First-principles data

When orthorhombic B3CsO5 in P212121 is calculated with DFT (r2SCAN), the conventional cell volume (Z = 4) is 492.5 Å³.
We ran PET-OMat-S (machine-learned potential) on tetragonal SnZr2 in I4/mcm and found that its unit cell volume is 276.5 Å³ and its number of atoms in the cell is 12.
When tetragonal LaNiRuSn2 in P4/nmm is calculated with DFT (PBEsol), the volume of the conventional unit cell is 204.5 Å³, the number of atoms in the cell is 10 and the volume per atom is 20.45 Å³.
We ran r²SCAN+U on tetragonal Cd2O4V in P42/ncm and found that its unit cell volume is 332.4 Å³ and its number of atoms in the cell is 28.
When rhombohedral BeNi3Sc2 in R-3m is calculated with DFT (r2SCAN), the unit cell volume (hexagonal axes) is 235.8 Å³ and the number of formula units Z is 3.
When orthorhombic B2Mn2TiV in Fmm2 is calculated with DFT (PBEsol), the conventional cell volume (24 atoms) is 232.8 Å³.
We ran PET-OMat-S (machine-learned potential) on Nb2CGe MAX phase in P63/mmc and found that its unit-cell volume (Z = 2) is 116.7 Å³.
We ran r²SCAN+D3(BJ) on orthorhombic C13H9NSe in P212121 and found that its volume of the conventional unit cell (Z = 4) is 1006 Å³ and its volume per atom is 10.48 Å³.
When rutile-type CaCl2 is calculated with SCAN, the unit-cell volume is 168.7 Å³, the number of atoms in the cell is 6 and the volume per atom is 28.11 Å³.
When cubic MgTe in Fm-3m is calculated with DFT (PBE), the unit-cell volume is 213.3 Å³, the number of atoms in the cell is 8 and the volume per atom is 26.66 Å³.
When rhombohedral Al5As4P in R3m is calculated with PET-OMat-S (machine-learned potential), the unit cell volume (hexagonal axes, 30 atoms) is 689.7 Å³ and the volume per atom is 22.99 Å³.
When trigonal GaIn3N4 in P3m1 is calculated with DFT-LDA, the conventional cell volume is 114.0 Å³ and the number of atoms in the cell is 8.
We ran DFT (r2SCAN) on orthorhombic Ge2Mo3 in Cmme and found that its unit cell volume is 1514 Å³, its number of atoms in the cell is 100 and its volume per atom is 15.14 Å³.
When ζ-FeZn13 is calculated with PET-OMAD-S (machine-learned potential), the volume of the conventional unit cell (Z = 2) is 384.7 Å³ and the volume per atom is 13.74 Å³.
When trigonal Li6N6U2Zr in P-31m is calculated with DFT (r2SCAN), the unit cell volume (15 atoms) is 167.6 Å³.
We ran DFT (r2SCAN) on monoclinic CP2S3Y6 in C2/m and found that its unit-cell volume is 506.8 Å³, its number of atoms in the cell is 24 and its volume per atom is 21.11 Å³.
We ran DFT (r2SCAN) on orthorhombic Hf2Si4Ta3 in Pnma and found that its unit cell volume (Z = 4) is 585.0 Å³.
We ran DFT (r2SCAN) on orthorhombic HfNbRu2 in Pmma and found that its unit cell volume is 130.4 Å³ and its number of atoms in the cell is 8.
We ran DFT (PBE) on In in Pm-3m and found that its unit cell volume (1 atom) is 28.99 Å³.
We ran DFT (r2SCAN) on tetragonal AcMgO6RaTa in P42/mmc and found that its cell volume V is 272.6 Å³ and its number of formula units Z is 2.
We ran rev-vdW-DF2 on orthorhombic CuO in Cmce and found that its cell volume V is 164.5 Å³, its number of formula units Z is 8 and its volume per atom is 10.28 Å³.
When Rb2Cd2OSeS in P-1 is calculated with MACE-MPA-0 (machine-learned potential), the unit-cell volume is 383.8 Å³ and the number of formula units Z is 2.
We ran DFT (r2SCAN) on LaZnO2 in P4mm and found that its unit cell volume is 1185 Å³, its number of atoms in the cell is 80 and its volume per atom is 14.81 Å³.
When AlB2-type B2Zr in P6/mmm is calculated with optPBE-vdW, the cell volume (3 atoms) is 31.17 Å³.
We ran r²SCAN+rVV10 on monoclinic Cu2Ga2S3Se in C2 and found that its conventional cell volume (16 atoms) is 305.8 Å³.
We ran DFT (PBEsol) on Sc2CuAl in P4/mmm and found that its unit cell volume (Z = 1) is 71.10 Å³.
We ran DFT (PBEsol) on NaCl-type BaO and found that its conventional cell volume is 165.4 Å³, its number of formula units Z is 4 and its volume per atom is 20.67 Å³.
We ran DFT (PBEsol) on NaCl-type AsSc and found that its volume of the conventional unit cell (8 atoms) is 158.6 Å³ and its volume per atom is 19.82 Å³.
When triclinic Ge5O24TiZn12 in P1 is calculated with r²SCANh, the unit cell volume is 557.8 Å³ and the number of atoms in the cell is 42.
When orthorhombic Cl6GeMgRb2 in Pmc21 is calculated with r²SCAN+rVV10, the unit-cell volume (20 atoms) is 532.4 Å³ and the volume per atom is 26.62 Å³.
When trigonal AlAsSi6 in P3m1 is calculated with DFT (r2SCAN), the unit cell volume is 499.4 Å³ and the number of formula units Z is 3.
When rhombohedral AlInN2 in R-3m is calculated with DFT-LDA, the cell volume V (hexagonal axes) is 122.9 Å³ and the number of formula units Z is 3.